First-principles data

Calculations on the (110) face of Cl6Cs2FeLi (No. 225) (10.6 Å thick layer) with r2SCAN+rVV10 (remark: not the ground state) yield a calculated E_gap of 0.8 eV. With B1WC, we obtain for Br3Cs (No. 2) a calculated E_gap of 2.7 eV. With LC-ωPBE, we obtain for Pb3BiV3O12 (Cc) (on the r2SCAN structure) a calculated E_gap of 8.7 eV. Calculations on Hg3S4Se2Zn3 (No. 156) (uniaxial [11-20] strain of +1.5%) with B3PW91 yield a calculated E_gap of 1.0 eV. With HSE12s, we obtain for AgBr2Cs (No. 166) (constrained to the RbAgBr2 lattice) a calculated E_gap of 3.8 eV. Calculations on La2PuRb3S6 (No. 12) with HSE06 hybrid DFT yield a calculated E_gap of 2.6 eV. Calculations on Ca2NiO6Ta (No. 11) with HSE06 hybrid DFT yield a calculated E_gap of 0.3 eV. Calculations on Al3GaY2Zn4 (No. 115) with r2SCAN meta-GGA yield a calculated E_gap of 0.0 eV. Calculations on BaCsS4Ta (No. 11) with HSE06 hybrid DFT yield a calculated E_gap of 3.6 eV. With HSE12s, we obtain for the (0001) face of Al4Pt2Rh (No. 166) (13.7 Å thick layer) a calculated E_gap of 0.0 eV. Calculations on NO20SbW5 (No. 5) with r2SCAN+U yield a calculated E_gap of 1.6 eV. Calculations on Cl4OOsRb (No. 12) with HSE06 hybrid DFT yield a calculated E_gap of 1.5 eV. With HISS, we obtain for Pb3SnTe5Zn (No. 160) (remark: doubtful: the gap is so narrow that the bands may be crossed or inverted) a calculated E_gap of 0.1 eV. With HSE06 hybrid DFT, we obtain for As2La4N2Se (No. 12) a calculated E_gap of 0.2 eV. Calculations on LuO2Rb (No. 166) with HSE06 hybrid DFT yield a calculated E_gap of 2.0 eV. Calculations on Co2Ga3 (No. 164) with PBEsol+DMFT yield a calculated E_gap of 0.0 eV. With SCAN+rVV10, we obtain for Cs2AgBiCl6 double perovskite (Fm-3m) (-0.75% biaxial strain in the (001) plane) a calculated E_gap of 2.0 eV. When unstrained Cs2AgBiCl6 (elpasolite (double perovskite), Fm-3m) is measured, the band gap is 2.77 eV (powder, indirect). With HSE06 hybrid DFT, we obtain for GeLi6Sb6SnTe14 (No. 146) a calculated E_gap of 0.9 eV. Calculations on Au8PdSn2 (No. 71) with r2SCAN meta-GGA yield a calculated E_gap of 0.0 eV. With r2SCAN meta-GGA, we obtain for Ra3ZnGe2O8 (P-3m1) a calculated E_gap of 3.6 eV. With r2SCAN meta-GGA, we obtain for ZrTa2C (Cmmm) a calculated E_gap of 0.0 eV. Calculations on HfPt2Zn (No. 123) with r2SCAN meta-GGA yield a calculated E_gap of 0.0 eV. Calculations on B2GaP3 (No. 156) with HSE06 hybrid DFT yield a calculated E_gap of 0.7 eV. With HSE06 hybrid DFT, we obtain for the (100) face of AuOY (No. 129) (9.5 Å thick layer) a calculated E_gap of 0.4 eV. Calculations on Ba3HfZr2Sb6 (C2/m) with HISS yield a calculated E_gap of 0.0 eV. With B3LYP, we obtain for PtS2Se2Ti (No. 164) (-2.25% biaxial strain in (11-20), no Poisson relaxation) a calculated E_gap of 0.5 eV. With r2SCAN meta-GGA, we obtain for F4In2Tl (No. 1) a calculated E_gap of 1.8 eV. With HSE06 hybrid DFT, we obtain for NPtTa3 (No. 221) a calculated E_gap of 0.0 eV. With DFT (PBEsol), we obtain for Mo3V5 (No. 123) (uniaxial [001] strain of +2.4%) a calculated E_gap of 0.0 eV. With HSE06 hybrid DFT, we obtain for Cd2Pb4SSe4Te (No. 5) ((100) in-plane biaxial strain of +0.8%) a calculated E_gap of 0.9 eV. Calculations on NaGeBiTe3 (P3m1) (+2% uniaxial strain along [0001], other dimensions held) with HSE06 hybrid DFT yield a calculated E_gap of 1.4 eV. Calculations on Ruddlesden–Popper Li2Nb2O7Sr (No. 139) with HSE06 hybrid DFT yield a calculated E_gap of 3.0 eV.